We ran r2SCAN meta-GGA on PrAg₂Ge₂ (I4/mmm, No. 139) and found that its mean Bader atomic volume of praseodymium is 21.7 Å^3, its mean Bader atomic volume of silver is 19.7 Å^3 and its mean Bader atomic volume of germanium is 20.7 Å^3.
When Rh₁₀BP₄ (R3̄m, No. 166) is calculated with r2SCAN meta-GGA, the mean Bader atomic volume of rhodium is 15.0 Å^3, the mean Bader atomic volume of boron is 7.2 Å^3 and the mean Bader atomic volume of phosphorus is 11.5 Å^3.
We ran r2SCAN meta-GGA on Ba4SrGa5Sn (P-6m2) and found that its mean Bader atomic volume of barium is 29.6 Å^3, its mean Bader atomic volume of strontium is 23.6 Å^3, its mean Bader atomic volume of gallium is 26.1 Å^3 and its mean Bader atomic volume of tin is 61.5 Å^3.
We ran r2SCAN meta-GGA on Rh₂Pd₃Pt₃ (Pmmm, No. 47) and found that its mean Bader atomic volume of rhodium is 14.1 Å^3, its mean Bader atomic volume of palladium is 14.0 Å^3 and its mean Bader atomic volume of platinum is 16.2 Å^3.
When Hf₂Ti₃Sb₂ (C2/m, No. 12) is calculated with r2SCAN meta-GGA, the mean Bader atomic volume of hafnium is 19.9 Å^3, the mean Bader atomic volume of titanium is 14.2 Å^3 and the mean Bader atomic volume of antimony is 29.9 Å^3.
We ran r2SCAN meta-GGA on Ag5Zn4In (P4/mmm) and found that its mean Bader atomic volume of silver is 18.2 Å^3, its mean Bader atomic volume of zinc is 13.2 Å^3 and its mean Bader atomic volume of indium is 20.1 Å^3.
When C₁₅H₂₀O₄S (P1̄, No. 2) is calculated with r2SCAN+rVV10, the mean Bader atomic volume of carbon is 9.3 Å^3, the mean Bader atomic volume of hydrogen is 6.1 Å^3, the mean Bader atomic volume of oxygen is 15.9 Å^3 and the mean Bader atomic volume of sulfur is 6.8 Å^3.
We ran r2SCAN meta-GGA on RbTlMoO₄ (P2₁/m, No. 11) and found that its mean Bader atomic volume of rubidium is 26.4 Å^3, its mean Bader atomic volume of thallium is 31.7 Å^3, its mean Bader atomic volume of molybdenum is 11.2 Å^3 and its mean Bader atomic volume of oxygen is 18.2 Å^3.
We ran r2SCAN meta-GGA on Y5Zr (Cm) and found that its mean Bader atomic volume of yttrium is 28.0 Å^3 and its mean Bader atomic volume of zirconium is 47.9 Å^3.
We ran r2SCAN meta-GGA on Pd₇ZnSb₂ (I4/mmm, No. 139) and found that its mean Bader atomic volume of palladium is 17.7 Å^3, its mean Bader atomic volume of zinc is 11.6 Å^3 and its mean Bader atomic volume of antimony is 18.9 Å^3.
When TlPuVCl₆ (P3̄1c, No. 163) is calculated with r2SCAN+U, the mean Bader atomic volume of thallium is 34.2 Å^3, the mean Bader atomic volume of plutonium is 20.7 Å^3, the mean Bader atomic volume of vanadium is 11.5 Å^3 and the mean Bader atomic volume of chlorine is 33.2 Å^3.
We ran r2SCAN meta-GGA on Y₂MgInN (P4/mmm, No. 123) and found that its mean Bader atomic volume of yttrium is 16.4 Å^3, its mean Bader atomic volume of magnesium is 6.8 Å^3, its mean Bader atomic volume of indium is 44.5 Å^3 and its mean Bader atomic volume of nitrogen is 18.1 Å^3.
When ScZr₅Ni₆ (Immm, No. 71) is calculated with r2SCAN meta-GGA, the mean Bader atomic volume of scandium is 10.5 Å^3, the mean Bader atomic volume of zirconium is 14.7 Å^3 and the mean Bader atomic volume of nickel is 18.3 Å^3.
When Sr₂Ca₂Au₃ (R3̄m, No. 166) is calculated with r2SCAN meta-GGA, the mean Bader atomic volume of strontium is 23.1 Å^3, the mean Bader atomic volume of calcium is 15.3 Å^3 and the mean Bader atomic volume of gold is 42.2 Å^3.
We ran r2SCAN meta-GGA on TaMnB₄ (P6/mmm, No. 191) and found that its mean Bader atomic volume of tantalum is 11.3 Å^3, its mean Bader atomic volume of manganese is 8.7 Å^3 and its mean Bader atomic volume of boron is 7.8 Å^3.
We ran r2SCAN meta-GGA on LiTa₂H₆ (C2/m, No. 12) and found that its mean Bader atomic volume of lithium is 3.4 Å^3, its mean Bader atomic volume of tantalum is 13.7 Å^3 and its mean Bader atomic volume of hydrogen is 6.3 Å^3.